Computed values

crystal & space group & system & method & result \\
\hline
Er(OH)2Cl & P2_1/m, No. 11 & - & r²SCAN+rVV10 & erbium phonon band centre 131 cm⁻¹; oxygen phonon band centre 443 cm⁻¹; hydrogen phonon band centre 1644 cm⁻¹; chlorine phonon band centre 171 cm⁻¹ \\
Cu2ZnIn2S5 & Cm, No. 8 & Cu_Zn center & r²SCAN with HSE06 band edges & number of singly occupied orbitals in the 0 charge state 1; number of singly occupied orbitals in the -1 charge state 0.00 \\
Au2Al2SeS3 & C2, No. 5 & - & DFT-r2SCAN & heat of formation -0.71 eV per atom \\
La2CuPN & P2_1/m, No. 11 & - & DFT-r2SCAN & average volume of lanthanum atoms by Bader partitioning 21.9 Å^3; average volume of copper atoms by Bader partitioning 14.6 Å^3; average volume of phosphorus atoms by Bader partitioning 27.2 Å^3; average volume of nitrogen atoms by Bader partitioning 14.7 Å^3 \\
Cu2GeTe4 & I-42m, No. 121 & - & r²SCAN+rVV10 & plasma energy ħω_p 3.57 eV; root-mean-square Fermi velocity 4.86 ×10⁵ m/s; product of resistivity and mean free path 20.5 ×10⁻¹⁶ Ω m²; minimum plasma frequency 3.43 eV; largest intraband plasma frequency 3.83 eV; resistivity × MFP along the best axis 18.5 ×10⁻¹⁶ Ω m² \\
hafnium diarsenide & Pnnm, No. 58 & - & DFT-r2SCAN & volumetric mass density 9.46 g/cc; ΔE vs. competing phases 43 meV atom⁻¹; cohesive energy (E_coh) 4.86 eV per atom; DOS(EF) 0.08 per eV per atom \\
Y6Rh5Cu & Cmmm, No. 65 & - & DFT-r2SCAN & mean Bader charge on yttrium atoms 1.60 e; mean Bader charge on rhodium atoms -1.70 e; mean Bader charge on copper atoms -1.10 e \\
HfMn3(10-11) surface & P3m1, No. 156 & - & DFT-r2SCAN & surface energy per unit area 2.11 J/m² \\